We ran GGA-PBEsol on Hf3InN4 (space group Pm-3m, no. 221) and found that its unit-cell volume is 94.77 Å³ and its number of formula units Z is 1.

We ran r²SCAN on Si27As4 (space group I-43m, no. 217) and found that its conventional cell volume (Z = 2) is 1275 Å³.

When VWGe2Si2 (space group P4/mmm, no. 123) is calculated with GGA-PBEsol, the volume of the unit cell is 82.37 Å³ and the number of atoms in the cell is 6.

When NaScS2 (space group P63/mmc, no. 194) is calculated with PET-OMAD-S (machine-learned potential), the volume of the unit cell is 158.9 Å³, the number of formula units Z is 2 and the volume per atom is 19.87 Å³.

We ran r²SCAN on columbite-type MgV2O6 (space group Pbcn) and found that its unit-cell volume (Z = 4) is 362.2 Å³.

When YMg2Ir3 (space group P-3m1, no. 164) is calculated with r²SCAN, the cell volume is 99.36 Å³ and the number of atoms in the cell is 6.

When Gd3In5S12 (space group P3m1, no. 156) is calculated with r²SCAN, the conventional cell volume (20 atoms) is 520.6 Å³.

When LaBi2O4Br (space group P4/mmm) is calculated with r²SCAN, the unit cell volume is 148.6 Å³ and the number of atoms in the cell is 8.

We ran r2SCAN+rVV10 on Rb2Li2GeS4 (space group C2/c, no. 15) and found that its conventional cell volume is 884.2 Å³ and its number of atoms in the cell is 36.

We ran r2SCAN+rVV10 on Cs2PbC14Bi6 (space group Pm, no. 6) and found that its unit-cell volume is 534.1 Å³ and its number of formula units Z is 1.

When rock-salt NdSe (space group Fm-3m) is calculated with r2SCAN+rVV10, the cell volume V (Z = 4) is 210.2 Å³.

We ran r²SCAN on Ca6Zn5Al (space group Cmmm, no. 65) and found that its unit-cell volume (24 atoms) is 591.6 Å³.

When KCl3 (space group Pm-3n) is calculated with r²SCAN, the cell volume V is 184.1 Å³ and the number of atoms in the cell is 8.

When PtCuGaAl (space group F-43m) is calculated with HSE, the unit-cell volume is 223.6 Å³, the number of atoms in the cell is 16 and the volume per atom is 13.98 Å³.

When Fe5Pt3PdNi (space group P4mm, no. 99) is calculated with SevenNet-l3i5 (machine-learned potential), the unit cell volume (Z = 1) is 137.7 Å³.

When CuBiPCl (space group P3m1) is calculated with DFT-LDA, the unit cell volume is 81.44 Å³, the number of formula units Z is 1 and the volume per atom is 20.36 Å³.